Computed values

Q: What does r²SCAN give for orthorhombic Pd5Y3 (space group Cmcm, #63)?
A: The high-energy cut-off of the phonon spectrum is 23 meV.

Q: What does r²SCAN give for ullmannite-type PdSbS (space group P213)?
A: The high-energy cut-off of the phonon spectrum is 37 meV.

Task: estimate the PBEsol on HSE06 bands result for electrons as charge carriers in cubic boron nitride (space group F-43m, #216) (remark: The power factor isn't converged with the carriers' mesh of wavevectors).
Answer: high-energy cut-off of the phonon spectrum 161 meV

Task: estimate the r²SCAN result for cubic Al2Ta3C (space group P4132, #213).
Answer: high-energy cut-off of the phonon spectrum 88 meV

Q: What does r²SCAN give for tetragonal ordered Ta2W0.5Mo0.5 (space group P4/mmm, #123)?
A: The high-energy cut-off of the phonon spectrum is 30 meV.

Task: estimate the r²SCAN result for rock-salt yttrium arsenide (space group Fm-3m, #225).
Answer: high-energy cut-off of the phonon spectrum 29 meV